PdPt<sub>2</sub>F<sub>9</sub> (P321, No. 150) was studied in PET-MAD-S 1.6 (machine-learned potential), where its unit cell volume (Z = 1) equals 170.7 Å³.
Within WC, RuHfSr₂O₆ (I4/m, No. 87) is found to have a unit cell volume (Z = 2) of 254.4 Å³.